Computed values

1. Y₂SiO₅(−111)–Rh(111) interface: r2SCAN+rVV10 metal–substrate distance 2.07 Å
2. Ca₃SiO (Imma, orthorhombic), holes: HSE06 + SOC thermopower at 300 K for a doping level of 1e+18 cm⁻³ 402 μV K⁻¹, thermopower at 300 K for a doping level of 1e+19 cm⁻³ 219 μV K⁻¹, thermopower at 300 K for a doping level of 1e+20 cm⁻³ 78 μV K⁻¹, thermopower at 300 K for a doping level of 1e+21 cm⁻³ 22 μV K⁻¹
3. SrIn₆ (P4/nbm, tetragonal): r2SCAN meta-GGA Re(ε) at 633 nm -9.2, imaginary part of the relative permittivity at 633 nm 33
4. CsGdSiS₄ (P2₁2₁2₁, orthorhombic), for T = 300 K: r2SCAN+rVV10 heat-carrier mean free path (median) 14 nm, median vg of heat-carrying phonons 1.6 km s⁻¹, κ-weighted median phonon relaxation time 8.7 ps
5. LaBePuN₃ (P-1, triclinic): r2SCAN meta-GGA calculated band gap including spin-orbit coupling 0.21 eV
6. Rh₂AuGe (P4/mmm, tetragonal), using the Rh₂CuGe cell parameters: HSE06 hybrid DFT calculated bandgap energy 0.00 eV
7. amorphous (In₂O₃)₀.₃₂₅(ZnO)₀.₃₄₄(SnO₂)₀.₃₃₁: r2SCAN+rVV10 (remark: a learned potential made the glass; this method failed its lab check; its conductivities tend to be low) 100 K thermal conductivity by the Allen-Feldman (AF) method 0.439 W/mK, 150 K thermal conductivity by the Allen-Feldman (AF) method 0.573 W/mK, 200 K thermal conductivity by the Allen-Feldman (AF) method 0.667 W/mK, 250 K thermal conductivity by the Allen-Feldman (AF) method 0.731 W/mK, 400 K thermal conductivity by the Allen-Feldman (AF) method 0.828 W/mK, 500 K thermal conductivity by the Allen-Feldman (AF) method 0.857 W/mK
8. Ce2ONSe (P3m1): r2SCAN meta-GGA ε2^inter(0.5 eV) 3.9, ε2^inter(0.75 eV) 1.7, ε2^inter(1 eV) 2.1, ε2^inter(1.25 eV) 1.3, ε2^inter(1.5 eV) 0.19, ε2^inter(2 eV) 1.8
9. C6H13NO4 (P2/c): r2SCAN+rVV10 C11 14.2 GPa, C12 1.2 GPa, C13 8.5 GPa, C22 87.0 GPa, C23 13.5 GPa, C33 21.8 GPa
10. WMo (Cmmm): r2SCAN meta-GGA resistivity temperature coefficient α at 300 K 0.38 % per K, specific electrical resistance at 77 K 0.62 uOhm cm, resistivity of a 8 nm nanowire along the most favorable of the three axes at 300 K 14 uOhm cm, current-weighted carrier mean free path ℓ (300 K) 16 nm, Drude lifetime τD at T = 300 K 15 fs, κel at 300 K from the Wiedemann–Franz relation 140 W/mK
11. BaNiF₅ (P2₁2₁2₁, orthorhombic): r2SCAN+U shifted to the HSE06 gap n(0) 1.67, electronic part of the relative permittivity (εel) 2.79, refractive index at 589 nm 1.72, Δn (long-wavelength limit) 0.046, birefringence at 589 nm 0.065, Vd 17
12. AgCuAl₂O₄ (P-6m2, hexagonal): r2SCAN meta-GGA 1D u_rms(Ag) at 298 K 0.074 Å, 1D u_rms(Cu) at 298 K 0.088 Å, 1D u_rms(Al) at 298 K 0.060 Å, 1D u_rms(O) at 298 K 0.064 Å
13. Ba8NiCu2 (C2/m): r2SCAN+rVV10 ρλ product along the least favorable axis 63.7 ×10⁻¹⁶ Ω m², spin polarization of the current -21 %
14. AgGaCl₃Br (P1, triclinic), uniaxial strain ∥ [100]: -1%: r2SCAN+D3(BJ) calculated bandgap energy 3.66 eV
15. ordered In₀.₂Al₀.₈P (R3m, rhombohedral): DFT (PBEsol) polycrystalline transverse sound velocity 3.799 km s⁻¹, Debye temperature derived from elastic moduli 453.9 K
16. Ag₃Al₄ (R-3m, rhombohedral): r2SCAN meta-GGA volume per atom 16.5 Å³/atom
17. TiFeCoSi (R-3m, rhombohedral): r2SCAN meta-GGA average energy of a set of vacancies 0.94 eV
18. ZrRhIrSn (I-4m2, tetragonal): r2SCAN meta-GGA small-sphere absorption in water over the 400–700 nm range 9.2 μm²/μm³, small-sphere absorption in water over the 700–1350 nm range 2.9 μm²/μm³
19. amorphous SiO₂/largely crystalline HfO₂ stack with an Ba–Ge oxide layer, 75% Ba and 25% Ge: r2SCAN with HSE06's opening (remark: a learned potential made the glass) calculated bandgap (slab calculation) 4.597 eV
20. Ge₅Si(10-11) (P-62m, hexagonal), H-terminated 8.8 Å slab: TM (remark: doubtful: it includes the strain energy of another functional's geometry) γ (relative to bulk and molecular H₂) 0.357 J/m2
21. Ca₂Ga (P-62m, hexagonal): r2SCAN meta-GGA Re(ε) at 633 nm -13, imaginary part of the relative permittivity at 633 nm 11
22. La₂Au₁₂Al₇ (P-6, hexagonal): r2SCAN meta-GGA plasma frequency 3.45 eV, Fermi-surface rms average of vF 4.59 ×10⁵ m/s, ρ0λ product 20.4 ×10⁻¹⁶ Ω m², lowest plasma frequency ωp 2.85 eV, maximum plasma frequency 4.41 eV, ρ × λ (best axis) 13.3 ×10⁻¹⁶ Ω m²
23. BaCeAs₂ (R-3m, rhombohedral), temperature: 300: r2SCAN+rVV10 r2SCAN BTE lattice thermal conductivity along c at 300 K 7.94 W/mK
24. In₂Ga₂B₄AsP₇ (P1, triclinic): DFT (PBEsol) mixing enthalpy with respect to Cm InGaB₂As₄ and Cm InGaB₂P₄ -5.532 meV per atom